Computed values

ScAgBaTe$_{3}$ [#11] by r²SCAN+rVV10 -> Ag-projected mean phonon frequency 83 cm^-1, Ba-projected mean phonon frequency 81 cm^-1, Sc-projected mean phonon frequency 173 cm^-1, Te-projected mean phonon frequency 99 cm^-1
Li$_{3}$AlB$_{2}$O$_{6}$ [#2] by DFT (r2SCAN) -> Li-projected mean phonon frequency 423 cm^-1, Al-projected mean phonon frequency 475 cm^-1, B-projected mean phonon frequency 900 cm^-1, O-projected mean phonon frequency 513 cm^-1
NiGeTeO6 [P-31c] by r²SCAN+U -> Ni-projected mean phonon frequency 187 cm^-1, Ge-projected mean phonon frequency 286 cm^-1, Te-projected mean phonon frequency 263 cm^-1, O-projected mean phonon frequency 507 cm^-1
CoSbS [#198] by DFT (r2SCAN) -> Co-projected mean phonon frequency 236 cm^-1, Sb-projected mean phonon frequency 154 cm^-1, S-projected mean phonon frequency 289 cm^-1
CaB$_{2}$S$_{4}$ [#60] by DFT (r2SCAN) -> Ca-projected mean phonon frequency 130 cm^-1, B-projected mean phonon frequency 641 cm^-1, S-projected mean phonon frequency 261 cm^-1
SrN$_{2}$O$_{6}$ [#205] by DFT (r2SCAN) -> Sr-projected mean phonon frequency 117 cm^-1, N-projected mean phonon frequency 948 cm^-1, O-projected mean phonon frequency 479 cm^-1
ErCu3Fe4O12 [Im-3, cubic] by r²SCAN+U -> Er-projected mean phonon frequency 78 cm^-1, Cu-projected mean phonon frequency 270 cm^-1, Fe-projected mean phonon frequency 255 cm^-1, O-projected mean phonon frequency 443 cm^-1
Zn4B6O13 [I-43m] by DFT (r2SCAN) -> Zn-projected mean phonon frequency 194 cm^-1, B-projected mean phonon frequency 853 cm^-1, O-projected mean phonon frequency 590 cm^-1
AlNiDy$_{3}$S$_{7}$ [#173] by DFT (r2SCAN) -> Dy-projected mean phonon frequency 100 cm^-1, Ni-projected mean phonon frequency 153 cm^-1, Al-projected mean phonon frequency 345 cm^-1, S-projected mean phonon frequency 247 cm^-1
CuCoP$_{2}$O$_{8}$ [#11] by r²SCAN+U -> Cu-projected mean phonon frequency 267 cm^-1, Co-projected mean phonon frequency 236 cm^-1, P-projected mean phonon frequency 609 cm^-1, O-projected mean phonon frequency 515 cm^-1
CaRuF6 [P312] by DFT (r2SCAN) -> Ca-projected mean phonon frequency 217 cm^-1, Ru-projected mean phonon frequency 271 cm^-1, F-projected mean phonon frequency 290 cm^-1
CrMn$_{3}$O$_{8}$ [#186] by r²SCAN+U -> Mn-projected mean phonon frequency 336 cm^-1, Cr-projected mean phonon frequency 309 cm^-1, O-projected mean phonon frequency 484 cm^-1
MnN$_{2}$H$_{4}$SO$_{4}$ [#56] by DFT (r2SCAN) -> Mn-projected mean phonon frequency 174 cm^-1, N-projected mean phonon frequency 624 cm^-1, H-projected mean phonon frequency 1807 cm^-1, S-projected mean phonon frequency 678 cm^-1, O-projected mean phonon frequency 490 cm^-1
TiMn$_{3}$Ag$_{3}$S$_{8}$ [#166] by DFT (r2SCAN) -> Ag-projected mean phonon frequency 68 cm^-1, Mn-projected mean phonon frequency 174 cm^-1, Ti-projected mean phonon frequency 140 cm^-1, S-projected mean phonon frequency 205 cm^-1
Ag$_{3}$LaSe$_{3}$ [#148] by r²SCAN+rVV10 -> Ag-projected mean phonon frequency 73 cm^-1, La-projected mean phonon frequency 107 cm^-1, Se-projected mean phonon frequency 136 cm^-1
TiPtSi [Pnma] by DFT (r2SCAN) -> Ti-projected mean phonon frequency 222 cm^-1, Pt-projected mean phonon frequency 123 cm^-1, Si-projected mean phonon frequency 350 cm^-1